| compound | symmetry | functional | result |
|---|---|---|---|
| zinc-blende gallium bismuthide | - | MACE-MPA-0 (machine-learned potential) | cell volume V (8 atoms) 259.8 Å³ |
| GaCo$_2$LiSe$_4$ | I$\bar{4}$2m | DFT-PBEsol | cell volume 333.1 Å³; number of formula units Z 2; volume per atom 20.82 Å³ |